First-principles data

| compound | symmetry | functional | shortest distance from Ag to its first shell of neighbours [Å] | longest distance from Ag to its first shell of neighbours [Å] |
|---|---|---|---|---|
| Ag8In3 | C2/m | r²SCAN | 2.919 | 3.046 |